Calculated properties

Al2AsSb in Aem2 by MACE-MPA-0 (machine-learned potential) => arithmetic mean of the Voigt and Reuss shear moduli 28.72 GPa, E_Hill 74.59 GPa, Hill-averaged Poisson ratio 0.298, empirical Vickers hardness estimate 4.337 GPa, polycrystalline longitudinal sound velocity 5.026 km/s, shear sound speed (polycrystalline) 2.694 km/s